Computed values

HSE06 predicts that I<sub>6</sub>InRb<sub>2</sub>Sb [R3] (under an applied pressure of 1 GPa) has a calculated smallest direct gap of 0.684 eV.